GGA-PBE run on Y6PbSn (P4/mmm) finished: volume of the conventional unit cell (Z = 1) = 229.2 Å³
r2SCAN+D3(BJ) run on C10H5FN2 (P-1) finished: volume of the conventional unit cell = 394.9 Å³, number of formula units Z = 2, volume per atom = 10.97 Å³
HSE06+D3 run on Rn (Im-3m) finished: volume of the conventional unit cell (2 atoms) = 153.4 Å³
r²SCAN run on KCu2Cl4F (P-1) finished: volume of the conventional unit cell (Z = 2) = 362.7 Å³
SevenNet-0 (machine-learned potential) run on CsKH2 (R3m) finished: volume of the conventional unit cell (hexagonal axes) = 339.0 Å³, number of formula units Z = 3, volume per atom = 28.25 Å³
PET-MAD-S 1.6 (machine-learned potential) run on LuZrAu4 (C2/m) finished: volume of the conventional unit cell = 231.0 Å³, number of atoms in the cell = 12
LDA run on Li2SeS (P63mc) finished: volume of the conventional unit cell (8 atoms) = 133.0 Å³, volume per atom = 16.63 Å³
EAM (force field) run on NiPd (Pm-3m) finished: volume of the conventional unit cell = 26.67 Å³, number of formula units Z = 1
r2SCAN+rVV10 run on RbMo2Br4Cl3 (P2/c) finished: volume of the conventional unit cell = 552.0 Å³, number of atoms in the cell = 20
HSE run on NaAgSe (P6_3/mmc) finished: volume of the conventional unit cell (6 atoms) = 137.3 Å³, volume per atom = 22.88 Å³
r2SCAN+D4 run on GeS (C2/m) finished: volume of the conventional unit cell = 382.1 Å³, number of formula units Z = 8
BEEF-vdW run on chalcopyrite cadmium silicon arsenide finished: volume of the conventional unit cell (Z = 4) = 401.3 Å³
r²SCAN run on HfTa2 (I4/mmm) finished: volume of the conventional unit cell (Z = 2) = 116.8 Å³
GGA-PBEsol run on TaNb3Pd8 (C2/m) finished: volume of the conventional unit cell = 366.1 Å³, number of formula units Z = 2, volume per atom = 15.25 Å³
r²SCAN run on Pd4CdO8 (R-3m) finished: volume of the conventional unit cell (hexagonal axes) = 539.3 Å³, number of atoms in the cell = 39
GGA-PBEsol run on Cr2Hf2C3 (R3m) finished: volume of the conventional unit cell (hexagonal axes) = 235.2 Å³, number of formula units Z = 3